First-principles data

At the MACE-MPA-0+D3(BJ) (machine-learned potential) level, a 2D slab of rhombohedral nickel dioxide in R$\bar{3}$m (1L nanosheet) shows a cleavage energy of 0.1 J/m2.

At the hybrid DFT (HSE06) level, bismuthinite (Bi2S3) in Pnma shows a calculated direct band gap of 2.11 eV. Experimentally, Bi2S3 (Pnma) has a smallest direct gap of 1.7 eV (electrodeposited film).

At the r²SCAN+U level, orthorhombic NbTi$_{3}$O$_{8}$ in Cmc2$_{1}$ shows a minimum niobium–oxygen bond distance d$_{min}$ of 1.89 Å and a minimum titanium–oxygen bond distance d$_{min}$ of 1.92 Å.

According to DFT (r2SCAN), a neutral O vacancy (next to 2 Cu) in Ba3RuCu2O9 in P-3m1 (30-atom cell, from the pure elements) has a ΔE$_{f}$ of 0.4 eV.

According to r²SCAN+U, cubic CuSr$_{2}$SbO$_{6}$ in Fm$\bar{3}$m has a calculated energy gap of 0.1 eV.

At the DFT (r2SCAN) level, NaCu2VS4 in P-42m shows an electron band mass of 2.93 m_0.

According to DFT-PBEsol, W2RuCu in Cmmm (remark: doubtful) has an average band velocity magnitude at E$_{F}$ of 4.864 10⁵ m/s.

According to rev-vdW-DF2, trigonal Zr$_{2}$N in P$\bar{3}$m1 has a DOS near E$_{F}$ (about ±0.2 eV) of 1.018 states/eV per atom, an average band velocity magnitude at E$_{F}$ of 2.553 10⁵ m/s and a total energy with respect to the P42/mnm structure of 49.64 meV atom⁻¹.

According to r²SCAN+rVV10, monoclinic MnAs$_{4}$S$_{7}$ in C2/m has a single-crystal elastic constant C44 of 10.5 GPa, a single-crystal elastic constant C55 of 14.9 GPa, a single-crystal elastic constant C66 of 49.7 GPa, a single-crystal elastic constant C15 of 1.0 GPa, a single-crystal elastic constant C25 of 1.3 GPa and a single-crystal elastic constant C35 of 2.1 GPa.

According to r²SCAN+rVV10 with HSE06 band edges, P63mc ZnO(11-20) on Cmcm InVO4(011) has a VBM of the film relative to the substrate of 1.13 eV and a CBM of the film relative to the substrate of -1.00 eV.

According to r²SCAN+rVV10 with HSE06 band edges, an O dopant on an As site in tetragonal BaGe$_{2}$As$_{2}$ in P4$_{2}$mc (in the growth environment that most promotes this defect) has a defect formation energy at mid-gap of 1.89 eV.

According to r²SCAN+rVV10, Ba2Au4BiSb3 in P-4m2 has a maximum ρλ over the transport axes of 49.8 ×10⁻¹⁶ Ω m².

According to DFT (r2SCAN), O3-type sodium chromium disulfide in R$\bar{3}$m (at 300 kelvin) has a wavenumber below which modes carry 50% of the heat in a polycrystal with 100 nm grains of 124 1/cm and a wavenumber below which modes carry 90% of the heat in a polycrystal with 100 nm grains of 255 1/cm.

At the MACE-MPA-0 (machine-learned potential) level, tetragonal Pd$_{2}$Co$_{3}$Fe$_{3}$ in P4mm shows a lowest optical phonon frequency at Γ (imaginary shown as negative) of 74.61 1/cm.

According to r²SCAN+rVV10, C18H42O2OsP2 in P-1 has an E above hull of 116 meV atom⁻¹, an atomisation energy per atom of 4.18 eV/atom, a density of 1.72 g/cm3 and a formation energy E$_{f}$ calculated with spin–orbit coupling (SOC) of -0.206 eV/atom.

At the r²SCAN+U level, rhombohedral Mn$_{3}$NiMgO$_{8}$ in R$\bar{3}$m (at 300 kelvin) shows a lattice contribution to the thermal conductivity of 19 W m-1 K-1, an isotopically pure lattice thermal conductivity of 19 W m-1 K-1, a κ$_{L}$ at 100 nm grain size of 11 W m-1 K-1, a lattice contribution to the thermal diffusivity of 6.8 mm²/s, a constant-volume volumetric heat capacity ρc_v of 2.73 MJ/(m³ K) and a heat-capacity-weighted anharmonic phonon linewidth as a percentage of frequency of 0.91.

According to DFT (r2SCAN), NaZr2PTe2 in R-3m has a lowest optical phonon frequency at Γ (imaginary shown as negative) of 77.66 1/cm.

According to r²SCAN+rVV10 with HSE06 band edges, a Si dopant on an Al site in monoclinic Al$_{2}$CaBa$_{2}$As$_{4}$ in C2/m has a charge-state transition level (+1/0) referenced to the VBM of 0.82 eV and a charge-state transition level (+1/0) under the CBM of 0.02 eV.

At the DFT (r2SCAN) level, the 121Sb nuclear gamma resonance (NGR) spectrum of cubic LaSr$_{2}$SbO$_{6}$ in Fm$\bar{3}$m shows a δ$_{IS}$ (Sb, rel. to InSb) of 8.36 mm/s and a Sb quadrupole coupling constant of 0.00 mm/s.

At the PBEsol with spin–orbit coupling level, rhombohedral CuIrBa$_{2}$ in R3m shows a bulk resistivity at room temperature of 30 uOhm cm.

According to r²SCAN+U, orthorhombic Cr$_{5}$Sr$_{9}$O$_{18}$ in Cmc2$_{1}$ has an E above hull of 0.0 meV atom⁻¹ and a density of 5.06 g/cm3.

At the DFT (r2SCAN) level, a film of TiNi$_{2}$Ga on AlGaN$_{2}$(000$\bar{1}$) shows an interfacial energy per unit area (γ$_{int}$) of 0.46 J/m2.

At the hybrid DFT (HSE06) level, tetragonal TiBaSeS$_{2}$ in P4/mmm shows a calculated energy gap of 0.2 eV.

According to SevenNet-l3i5 (machine-learned potential), the rhombohedral CuBa(11$\bar{2}$0) surface in R$\bar{3}$m (film thickness 4.4 Å) has a surface energy per unit area of 0.4 J/m2.

At the revTPSS level, monoclinic FePTe in P2$_{1}$/c (remark: doubtful) shows a hole effective mass (harmonic mean over directions) of 1.023 m_0.

According to r²SCAN+rVV10, tetragonal PaRbSeS$_{2}$ in P4/mmm has a main component V$_{zz}$ of the EFG tensor at Se of -1.26 ×10²¹ V/m², a Se-site field-gradient asymmetry parameter of 0.00, a main component V$_{zz}$ of the EFG tensor at S of -1.14 ×10²¹ V/m², a S-site field-gradient asymmetry parameter of 0.44, a magnitude of the S quadrupole coupling constant of 1.91 MHz and a highest NQR transition frequency for S of 0.988 MHz.

According to DFT (r2SCAN), Mn3RuPt12 in P4/mmm has a mean Mn Bader volume of 9.6 Å^3, a mean Ru Bader volume of 13.2 Å^3 and a mean Pt Bader volume of 16.5 Å^3.

According to DFT (r2SCAN), monoclinic Al$_{4}$SrS$_{7}$ in C2/c (uniaxial [010] strain of +2%) has a lowest optical phonon frequency at Γ (imaginary shown as negative) of 42.72 1/cm, a mean clamped-ion dielectric constant of 4.100 and a static refractive index n(0) averaged over directions of 2.025.

At the r²SCAN+rVV10 level, rhombohedral ordered LaTe$_{0.5}$S$_{0.5}$ in R$\bar{3}$m shows a minimum lanthanum–sulfur bond distance d$_{min}$ of 2.92 Å and a minimum lanthanum–tellurium bond distance d$_{min}$ of 3.26 Å.

According to DFT-PBEsol, ThTl2F6 in P-62m has an electron band mass of 0.58 m_0.

At the r²SCAN+rVV10 level, amorphous TeO2 (remark: a learned potential made the glass) shows a constant-volume specific heat (harmonic approximation, 500 K) of 0.425 J/(g K) and a constant-volume specific heat (harmonic approximation, 600 K) of 0.437 J/(g K).

At the r²SCAN shifted to the HSE06 gap level, Li2HfTiIr2Ge2 in P-4m2 shows a calculated optical absorption onset relative to E$_{g}$ of 0.63 eV, a direct absorption onset at α = 10 μm⁻¹ of 2.58 eV, a 589 nm absorption coefficient due to k-conserving transitions of 0.00 per μm and an ideal solar cell efficiency for a 0.5 μm thick absorber with direct absorption only of 9.9 %.